Crystal & Symmetry & System & Method & Result \\
\hline
monoclinic Zn$_{31}$CdO$_{16}$Se$_{16}$ & C2, monoclinic & - & r2SCANh & magnetic moment per atom 0.00 μB per atom \\
nickel nitride (11$\bar{2}$1)/In$_{4}$Sn$_{3}$O$_{12}$(100) stack, fit 2 & - & - & r2SCAN+rVV10 & shortest nearest-neighbor distance across the interface 1.94 Å; interfacial dipole shift 0.100 eV \\
Ag6CuF12 & R-3 & - & r2SCAN & ΔE$_{f}$ -1.38 eV/atom \\
rhombohedral In$_{7}$Te$_{10}$ & R32, rhombohedral & P = 1.5 GPa & PBEsol & theoretical band gap 0.79 eV \\
cubic Ga$_{4}$Fe$_{4}$La$_{3}$ & I$\bar{4}$3m, cubic & - & r2SCAN & intraband plasma frequency 0.92 eV; Fermi-surface rms average of v$_{F}$ 1.29 ×10⁵ m/s; ρλ 82.0 ×10⁻¹⁶ Ω m² \\
triclinic ZrHf$_{7}$O$_{16}$ & P$\bar{1}$, triclinic & Nb$_{Hf}$, lattice site 2i, frac. coords [0.33, 0.09, 0.97] & r2SCAN with HSE06 band edges & ZPL energy for hole capture by the 0 charge state 3.65 eV; relaxation energy E$_{rel}$ (hole capture, initial charge 0) 0.83 eV; mean energy of the phonons coupled to hole capture by a centre of charge 0 79 meV; lower limit on the Huang–Rhys factor for hole capture by a center of charge 0 10.4; free-to-bound emission peak (radiative hole capture, initial q = 0) 2.83 eV \\
Co$_{2}$IrW & - & thin (010)-oriented layer, t$_{film}$ ≈ 9 Å, surface ∥ parent {10-10}_hex, Ni replacing the outermost Ir & HSE06 & theoretical band gap 0.00 eV \\
monoclinic Ba$_{4}$NS & C2/m, monoclinic & - & r2SCAN+rVV10 & minimum Ba–N interatomic distance 2.74 Å; minimum Ba–S interatomic distance 3.08 Å \\